{"compound": "YHfNi4Ga2", "space_group": "P-6m2", "method": "DFT-r2SCAN", "computed band gap [eV]": 0.0}
{"compound": "Y2RuGa4Ge2", "space_group": "I4/mmm", "system": "99Ru Mössbauer spectrum", "method": "DFT-r2SCAN", "Ru Mössbauer isomer shift with respect to ruthenium metal [mm/s]": -0.33, "Ru Mössbauer quadrupole coupling constant e²qQ [mm/s]": 0.07, "EFG tensor eigenvalue V_zz for Ru [×10²¹ V/m²]": 0.91, "Ru-site field-gradient asymmetry parameter": 0.00}
{"compound": "Fr2SbF8", "space_group": "C2/m", "method": "DFT-r2SCAN", "absolute difference between majority- and minority-spin VBM energies [eV]": 0.31, "absolute difference between majority- and minority-spin CBM energies [eV]": 2.35}
{"compound": "hexagonal WC", "space_group": "P-6m2", "system": "+1.5% biaxial strain in the (11-20) plane, other dimensions held", "method": "DFT-PBEsol", "D(E) averaged from about 0.2 eV below to about 0.2 eV above E_F [states/eV per atom]": 0.146, "ΔE vs. the undeformed cell [meV/atom]": 13.57, "avg. in-plane stress (+ = tension) [GPa]": 14.69}
{"compound": "ZnCd2Al2Se6", "space_group": "P1", "method": "DFT-HSE06", "computed band gap [eV]": 2.5}
{"compound": "interfacial Se occupying the P site at the Au(001)/InP(001) contact", "system": "sheet concentration of 0.72×10¹⁴ atoms/cm²", "method": "DFT-r2SCAN", "remark": "the Fermi level reaches a band edge; an idealized interface; this method failed its lab check on Si and Ge", "ΔSBH for electrons (doped − undoped) [eV]": -0.16}
{"compound": "NiPdZn6", "space_group": "P4/mmm", "method": "DFT-r2SCAN", "remark": "metallic, and in good metals electrons carry most of the heat", "Pugh's ductility index (B/G)": 3.20, "v_l [km/s]": 4.64, "sound velocity v_T (shear mode) [km/s]": 2.18, "average sound velocity [km/s]": 2.45, "Θ_D [K]": 309, "minimum lattice thermal conductivity κ_min [W/(m K)]": 0.90}
{"compound": "ScTe4", "space_group": "P4/mcc", "method": "PBEsol+SOC", "superconducting transition temperature for μ* = 0.10 [K]": 0.62, "superconducting transition temperature for μ* = 0.16 [K]": 0.11}
{"compound": "Hf4GaGe", "space_group": "I422", "method": "DFT-r2SCAN", "plasma frequency [eV]": 3.6, "⟨v_F²⟩^(1/2) [×10⁶ m/s]": 0.40, "electronic density of states N(E_F) for both spin directions [per eV per atom]": 0.61, "EPC constant λ": 0.34, "transport electron-phonon coupling constant": 0.36, "phonon energy at which the cumulative transport electron-phonon coupling reaches half its total [meV]": 13}
{"compound": "Zr2CuAsP", "space_group": "P3m1", "system": "superlattice with 4/4 periodicity", "method": "AM05", "remark": "doubtful: it includes the strain energy of another functional's geometry", "formation energy per atom [eV atom⁻¹]": -1.0}
{"compound": "Sc2I2Br", "space_group": "C2/m", "method": "r2SCAN+rVV10", "average Bader volume of Sc [Å^3]": 17.0, "average Bader volume of I [Å^3]": 46.1, "average Bader volume of Br [Å^3]": 34.9}
{"compound": "La2RhGa3", "space_group": "Fmmm", "method": "DFT-r2SCAN", "plasma frequency [eV]": 2.82, "Fermi velocity v_F (rms) [×10⁵ m/s]": 3.27, "resistivity–mean free path product (ρλ) [×10⁻¹⁶ Ω m²]": 23.8, "min. plasma freq. [eV]": 1.94, "max. plasma freq. [eV]": 3.32, "ρλ product along the best axis [×10⁻¹⁶ Ω m²]": 16.8}
{"compound": "TiFeCo6", "space_group": "P4/mmm", "method": "r2SCAN+SOC", "spin-only saturation magnetization μ₀M_s [T]": 1.44}
{"compound": "C15H17NO2S", "space_group": "P-1", "method": "DFT-HSE06", "computed band gap [eV]": 4.5}
{"compound": "SbOF", "space_group": "P2_1", "method": "r2SCAN50", "computed band gap [eV]": 6.8}
{"compound": "Ba2AlNbO6", "space_group": "Fm-3m", "system": "interstitial O", "method": "r2SCAN with HSE06 band edges", "emission FWHM at 300 K for hole capture in charge state -1 [eV]": 0.85}